Calculated properties

Calculations on Nb4Co (space group Fmmm) with HSE yield a conventional cell volume of 324.1 Å³ and a number of atoms in the cell of 20.
With PET-OMat-S (machine-learned potential), we obtain for MnCoPt3Fe3 (space group P-4m2) a conventional cell volume (8 atoms) of 108.5 Å³.
Calculations on Cu2MgSnS4 (space group P-42m) with HSE yield a conventional cell volume (Z = 1) of 167.0 Å³.
Calculations on CsCu<sub>3</sub>S<sub>2</sub> (space group No. 164) with HSE yield a conventional cell volume (6 atoms) of 173.6 Å³.
Calculations on CuRh<sub>2</sub> (space group No. 139) with HSE yield a conventional cell volume of 79.03 Å³ and a number of formula units Z of 2.
Calculations on BiPTe<sub>2</sub> (space group No. 156) with MACE-MPA-0+D3(BJ) (machine-learned potential) yield a conventional cell volume of 338.8 Å³ and a number of formula units Z of 3.
Calculations on Pd<sub>7</sub>Ga<sub>3</sub> (space group No. 12) with MACE-MPA-0 (machine-learned potential) yield a conventional cell volume of 302.7 Å³ and a number of atoms in the cell of 20.
Calculations on HfSTe (space group No. 186) with PBE+D3(BJ) yield a conventional cell volume of 151.4 Å³ and a number of atoms in the cell of 6.